We ran r2SCAN+rVV10 shifted to the HSE06 gap on In(NH3)(NH2)F2 (space group P21/c) and found that its refractive index at 589 nm (along c) is 1.60, its refractive index at 589 nm (perpendicular to the bc plane) is 1.61 and its refractive index at 589 nm (along b) is 1.63.
When ZrLiSb (space group P4/nmm) is calculated with DFT (r2SCAN), the shear modulus is 43 GPa and the Young's modulus is 108 GPa.
We ran DFT (r2SCAN) on the (10-11) surface of Ru5Pt (space group P-62m) (ending in half a plane of Ru over Ru, Ru and Pt) and found that its outer atoms move out from slab middle (Ru) is -0.19 Å.
We ran hybrid DFT (HSE06) on positive charge carriers (holes) in TaNdNaKO5 (space group P4/nmm) and found that its Seebeck coefficient at 600 K (doping 1e+18 per cm³) is 664 μV/K, its Seebeck coefficient at 600 K (doping 1e+19 per cm³) is 465 μV/K, its Seebeck coefficient at 600 K (doping 1e+20 per cm³) is 268 μV/K and its Seebeck coefficient at 600 K (doping 1e+21 per cm³) is 99 μV/K.
When LaPdPt (space group Cmcm) is calculated with DFT (r2SCAN), the theoretical band gap with spin-orbit coupling is 0.00 eV.
We ran DFT (r2SCAN) on Zn2AuAgCa (space group Imm2) and found that its formation energy is -0.36 eV per atom.
We ran DFT (r2SCAN) on Pt3Rh12Fe (space group P4/mmm) and found that its mean Bader basin volume (Fe) is 9.9 Å³, its mean Bader basin volume (Rh) is 13.9 Å³ and its mean Bader basin volume (Pt) is 15.7 Å³.
When amorphous As5Te58S37 is calculated with r2SCAN+rVV10 (remark: a learned potential made the glass), the static dielectric constant is 27.3.